| formula | method | remark | phonon entropy Sph (T = 300 K) [k_B per atom] | zero-point energy [meV atom⁻¹] |
|---|---|---|---|---|
| amorphous Zn0.74W0.2In0.06O1.43 | r²SCAN+rVV10 | a learned potential made the glass | 2.85 | 63.1 |
| amorphous B12Fe80Nb8 | DFT-r2SCAN | a learned potential made the glass | 3.27 | 43.6 |
| amorphous B58Si27Al15 oxide | r²SCAN+rVV10 | a learned potential made the glass | 1.68 | 117 |
| amorphous Si0.68Al0.18Ca0.14OxNy (N/(N+O) = 0.25) | r²SCAN+rVV10 | a learned potential made the glass | 1.64 | 99.0 |
| amorphous Al65Hf19Ti16 oxide | r²SCAN+rVV10 | a learned potential made the glass | 1.82 | 83.7 |
| amorphous Ti62Ge27Zr11 oxide | r²SCAN+rVV10 | a learned potential made the glass | 2.08 | 75.8 |
| amorphous Si–N–H (79 at.% Si, 11 at.% N and 10 at.% H, 2.283 g/cc) | r²SCAN+rVV10 | a learned potential made the glass | 2.10 | 81.9 |
| amorphous Si0.41Mg0.31Al0.28O1.55 | r²SCAN+rVV10 | a learned potential made the glass | 1.73 | 92.9 |
| amorphous B20Co75Ti5 | DFT-r2SCAN | a learned potential made the glass | 3.05 | 48.3 |
| amorphous C–H (81 at.% C and 19 at.% H, 3.125 g/cc) | r²SCAN+rVV10 | a learned potential made the glass; the glass is under strong stress | 0.344 | 212 |
| amorphous In0.59Hf0.3Sn0.11O1.705 | r²SCAN+rVV10 | a learned potential made the glass | 2.62 | 63.0 |
| amorphous B23Co62Mo6Zr9 | DFT-r2SCAN | a learned potential made the glass | 3.08 | 49.1 |
| amorphous Zr67Sc21Hf12 oxynitride with 49% N | r²SCAN+rVV10 | a learned potential made the glass | 2.27 | 68.5 |
| amorphous C0.55Si0.45 (2.660 g/cc) | r²SCAN+rVV10 | a learned potential made the glass; the glass is under strong stress | 1.25 | 101 |
| amorphous Ga0.6Sn0.4O1.7 | r²SCAN+rVV10 | a learned potential made the glass | 2.31 | 70.4 |
| amorphous B–H (56 at.% B and 44 at.% H, 1.771 g/cc) | r²SCAN+rVV10 | a learned potential made the glass; the glass is under strong stress | 0.611 | 192 |
| amorphous B52C48 (2.981 g/cc) | r²SCAN+rVV10 | a learned potential made the glass; the glass is under strong stress | 0.664 | 146 |
| amorphous Si0.78Zr0.22OxNy (N/(N+O) = 0.29) | r²SCAN+rVV10 | a learned potential made the glass | 1.66 | 98.5 |
| amorphous Si56B32Mg12 oxide | r²SCAN+rVV10 | a learned potential made the glass | 1.70 | 109 |
| amorphous Si0.53Y0.3Al0.17O1.765 | r²SCAN+rVV10 | a learned potential made the glass | 1.92 | 90.2 |
| amorphous Zn0.78Si0.22O1.22 | r²SCAN+rVV10 | a learned potential made the glass | 2.53 | 71.1 |
| amorphous Ge28S43Se7Te22 | r²SCAN+rVV10 | a learned potential made the glass | 4.34 | 35.1 |
| amorphous Hf0.89Al0.11OxNy (N/(N+O) = 0.43) | r²SCAN+rVV10 | a learned potential made the glass | 2.42 | 69.8 |
| amorphous Hf0.91Si0.09OxNy (N/(N+O) = 0.22) | r²SCAN+rVV10 | a learned potential made the glass | 2.42 | 70.9 |
| amorphous In0.39Zn0.36Sn0.25O1.445 | r²SCAN+rVV10 | a learned potential made the glass | 2.68 | 61.3 |
| amorphous In88Si12 oxide | r²SCAN+rVV10 | a learned potential made the glass | 2.60 | 65.8 |
| amorphous Zr0.63Zn0.37O1.63 | r²SCAN+rVV10 | a learned potential made the glass | 2.43 | 64.6 |
| amorphous Ge48S20Se32 | r²SCAN+rVV10 | a learned potential made the glass | 4.49 | 30.2 |
| amorphous Ge20Te50Se25S5 | r²SCAN+rVV10 | a learned potential made the glass | 5.40 | 23.5 |
| amorphous Si0.5Al0.21La0.17Sr0.12O1.69 | r²SCAN+rVV10 | a learned potential made the glass | 2.07 | 88.1 |
| amorphous Y0.93Hf0.07O1.535 | r²SCAN+rVV10 | a learned potential made the glass | 2.59 | 58.8 |
| amorphous Ni57W43 | DFT-r2SCAN | a learned potential made the glass; some cells are partly ordered | 3.99 | 32.4 |